compound & symmetry & functional & result \\
\hline
BaSnSb2S6 & C2/c & r2SCAN & cell volume V 1118 Å³; number of formula units Z 4 \\
SrMgZn2H8 & Cmmm & PBEsol & cell volume V 258.5 Å³; number of atoms in the cell 24 \\
δ-AuSn & - & r2SCAN & cell volume V 92.20 Å³; number of formula units Z 2 \\
CuSc$_{2}$CrO$_{6}$ & C2/m & r2SCAN & cell volume V (Z = 2) 216.5 Å³ \\
HfTi2Ni2Si3 & Pm & LAK & cell volume V 119.2 Å³; number of atoms in the cell 8 \\
ZrHf$_{3}$O$_{8}$ & Immm & PBEsol & cell volume V 298.4 Å³; number of formula units Z 2 \\
beta-KSiH$_{3}$ & - & r2SCAN & cell volume V (20 atoms) 316.8 Å³ \\
FeRh$_{6}$In$_{3}$ & P2$_{1}$/m & r2SCAN & cell volume V 308.6 Å³; number of atoms in the cell 20; volume per atom 15.43 Å³ \\